Computed values

MnNi3GaSi [Pmma, orthorhombic]
functional: DFT-PBE
volume of the conventional unit cell (12 atoms): 141.0 Å³

ZrTa2SiC4 [R3m]
functional: optPBE-vdW
unit cell volume (hexagonal axes): 268.3 Å³
number of formula units Z: 3

NaGeON [Pna21, orthorhombic]
functional: DFT-HSE06
unit-cell volume (Z = 4): 207.4 Å³

SrCaMg [P-1, triclinic]
functional: DFT-PBEsol
cell volume (Z = 2): 230.2 Å³

Zr3IrPd [Cmcm, orthorhombic]
functional: DFT-r2SCAN
unit cell volume: 381.8 Å³
number of atoms in the cell: 20

L12 MnZn3
functional: DFT-r2SCAN
remark: not the ground state; doubtful
unit cell volume: 55.80 Å³
number of atoms in the cell: 4

Ba2NiGe2P5 [P4/nmm, tetragonal]
functional: DFT-r2SCAN
unit cell volume (Z = 2): 441.4 Å³

BaCd2S3 [Cmmm, orthorhombic]
functional: PBE+D3
cell volume: 337.7 Å³
number of formula units Z: 2
volume per atom: 28.14 Å³

SnHf2SiO8 [C2/m, monoclinic]
functional: DFT-HSE06
cell volume V: 267.5 Å³
number of formula units Z: 2

Tl3OI [Pm-3m, cubic]
functional: N12
volume of the conventional unit cell (Z = 1): 148.6 Å³

FeCoNi2 [P4mm]
functional: DFT-PBEsol
unit cell volume (Z = 1): 42.36 Å³
volume per atom: 10.59 Å³

TaWO5 [Amm2]
functional: PET-OMat-S (machine-learned potential)
cell volume V: 199.0 Å³
number of formula units Z: 2

antiperovskite Sc3AlC
functional: DFT-PBE
unit cell volume: 91.40 Å³
number of formula units Z: 1

TlFeF4 [P4/mbm, tetragonal]
functional: r2SCAN+U
unit cell volume: 184.1 Å³
number of formula units Z: 2
volume per atom: 15.34 Å³

TaNi4Ga [C2/m]
functional: PET-OMat-S (machine-learned potential)
cell volume (12 atoms): 149.4 Å³

MgCrO3 [Pc, monoclinic]
functional: r2SCAN+U+rVV10
unit cell volume: 190.8 Å³
number of formula units Z: 4

Ca3FeRuS8 [R3m, rhombohedral]
functional: DFT-r2SCAN
unit cell volume (hexagonal axes): 859.7 Å³
number of atoms in the cell: 39

RbMn4S8 [R-3m, rhombohedral]
functional: DFT-r2SCAN
cell volume V (hexagonal axes, Z = 3): 987.1 Å³
volume per atom: 25.31 Å³

LaY [R-3m]
functional: DFT-r2SCAN
unit cell volume (hexagonal axes, Z = 6): 423.5 Å³
volume per atom: 35.29 Å³

L12 Pt3Zn [Pm-3m]
functional: LAK
cell volume (4 atoms): 61.73 Å³

CsIrSe2 [P63/mmc, hexagonal]
functional: optB88-vdW
unit cell volume: 209.8 Å³
number of atoms in the cell: 8

ZrWN2 [P-6, hexagonal]
functional: rev-vdW-DF2
cell volume: 140.8 Å³
number of formula units Z: 3

Li2CdSTe [P3m1]
functional: WC
unit cell volume: 108.7 Å³
number of formula units Z: 1

Pd5Ag2Te [I4mm]
functional: DFT-r2SCAN
unit cell volume (Z = 2): 265.1 Å³
volume per atom: 16.57 Å³

Y2GaSnGe [Cm]
functional: DFT-PBEsol
unit-cell volume: 228.1 Å³
number of atoms in the cell: 10
volume per atom: 22.81 Å³

ScPt2In [Fm-3m]
functional: r2SCAN+rVV10
volume of the unit cell: 277.3 Å³
number of atoms in the cell: 16

Pb2SnI6 [R-3m, rhombohedral]
functional: r2SCAN+rVV10
cell volume V (hexagonal axes, 27 atoms): 1134 Å³

Mn2AlInN [P4/mmm, tetragonal]
functional: DFT-PBEsol
unit-cell volume (5 atoms): 63.56 Å³
volume per atom: 12.71 Å³

Ca2ZnSi3 [Imm2, orthorhombic]
functional: DFT-r2SCAN
unit cell volume: 249.0 Å³
number of formula units Z: 2
volume per atom: 20.75 Å³

NbMo7Ge4Si12 [P4/mmm]
functional: DFT-r2SCAN
unit-cell volume (Z = 1): 333.8 Å³

TiTaMnNi [F-43m]
functional: DFT-HSE06
remark: doubtful: a missing or small moment may come from starting with too little spin, or none
cell volume (16 atoms): 218.4 Å³

In2SnTe [I-42d, tetragonal]
functional: r2SCAN+rVV10
unit cell volume (16 atoms): 575.8 Å³